At the r2SCAN level, Al2Ga2YCa (P-3m1) shows an interband imaginary permittivity ε″ at 3 eV of 14 and an interband imaginary permittivity ε″ at 5 eV of 7.1.

In experiments on AgAsSe2 (phase not stated), the formation enthalpy is -54.4 kJ/mol (298 K, EMF). At the r2SCAN level, AgAsSe2 (P4mm) shows a formation energy of -0.11 eV per atom.